Calculated properties

crystal; symmetry; theory; result
Mg₂Sc₂Ni; #139; MACE-MPA-0 (machine-learned potential); "unit cell volume (Z = 2) 204.4 Å³; volume per atom 20.44 Å³"
Sc₃LuO₆; #156; HSE; "volume of the conventional unit cell (10 atoms) 114.3 Å³; volume per atom 11.43 Å³"
Li3TiS3Br; R3m; r²SCAN; "conventional cell volume (hexagonal axes) 413.3 Å³; number of formula units Z 3"
IrCu₈; #139; r²SCAN; unit-cell volume (Z = 2) 213.5 Å³
InSbTe3; R3m; r²SCAN+rVV10; "cell volume (hexagonal axes) 481.8 Å³; number of atoms in the cell 15"
MgZn₂S₃; #119; r²SCAN+rVV10; unit cell volume (12 atoms) 244.3 Å³
ScInN₂; #166; GGA-PBEsol; "conventional cell volume (hexagonal axes) 142.6 Å³; number of atoms in the cell 12; volume per atom 11.88 Å³"
Sc12Co5In; Immm; r²SCAN; "volume of the unit cell 702.0 Å³; number of atoms in the cell 36; volume per atom 19.50 Å³"